tetragonal AlGa2PSb2 (I-4m2); GGA-PBEsol; cell volume V (Z = 2): 308.9 Å³
PtNi3SiGe3 (Pm); GGA-PBE; unit cell volume (8 atoms): 113.3 Å³; volume per atom: 14.17 Å³
tetragonal AgCs2F5 (P4/mmm); r2SCAN meta-GGA; unit cell volume: 181.7 Å³; number of formula units Z: 1
monoclinic Al3GaP4 (Pm); GFN1-xTB (tight binding); unit cell volume (8 atoms): 173.4 Å³
Ti4PtBi2 (I4/mcm); r2SCAN meta-GGA; volume of the conventional unit cell: 577.9 Å³; number of atoms in the cell: 28
triclinic AgGa5Se8 (P1); r2SCAN+rVV10; unit cell volume (56 atoms): 1364 Å³; volume per atom: 24.36 Å³
monoclinic Co16FeMo (C2/m); MACE-MPA-0 (machine-learned potential); cell volume: 402.8 Å³; number of atoms in the cell: 36
rhombohedral C2V2Zr (R-3m); HSE06 hybrid DFT; unit cell volume (hexagonal axes): 173.3 Å³; number of atoms in the cell: 15; volume per atom: 11.55 Å³
triclinic C26H24Cl2N8NiO10S2 (P-1); r2SCAN+rVV10; cell volume (73 atoms): 744.6 Å³
cubic Fe12NiPd3 (Pm-3m); SOGGA; cell volume V: 191.8 Å³; number of atoms in the cell: 16
trigonal As2CeIn2 (P-3m1); GGA-PBE; unit cell volume (Z = 1): 134.4 Å³
Y2Ru2GeSi (Pmn21); GGA-PBE; volume of the unit cell: 221.3 Å³; number of formula units Z: 2; volume per atom: 18.44 Å³
B2 NiGa (Pm-3m); PET-MAD-S 1.6 (machine-learned potential); volume of the conventional unit cell: 23.85 Å³; number of formula units Z: 1; volume per atom: 11.93 Å³
tetragonal BiCaMg (I4/mmm); HSE12+SOC; conventional cell volume: 339.0 Å³; number of formula units Z: 4
K2LaTh5O11N (Cm); HSE06 hybrid DFT; cell volume V: 723.2 Å³; number of atoms in the cell: 40
cubic Cs2F6Pt (Fm-3m); PET-MAD-S 1.6 (machine-learned potential); volume of the unit cell (Z = 4): 734.6 Å³; volume per atom: 20.41 Å³
orthorhombic FFeO (Pmn21); r2SCAN+rVV10; volume of the conventional unit cell (Z = 2): 64.74 Å³
trigonal BaFeO6Se (P312); HSE06 hybrid DFT; volume of the unit cell: 120.4 Å³; number of formula units Z: 1; volume per atom: 13.37 Å³
BaGe2As2 (P42mc); r2SCAN meta-GGA; cell volume (20 atoms): 537.6 Å³
orthorhombic Au2Mo (Immm); r2SCAN meta-GGA; unit cell volume (Z = 2): 99.44 Å³
HfGa2-type Al2Ti; EAM (force field); volume of the conventional unit cell: 398.5 Å³; number of formula units Z: 8
monoclinic CeNaP2Se6 (P21/c); GGA-PBEsol; cell volume V: 1002 Å³; number of formula units Z: 4
trigonal HfNbO6W (P312); rMS-RPBEl; cell volume: 105.0 Å³; number of atoms in the cell: 9
tetragonal GaIn2P3 (I-4m2); SCAN; conventional cell volume: 283.8 Å³; number of atoms in the cell: 12; volume per atom: 23.65 Å³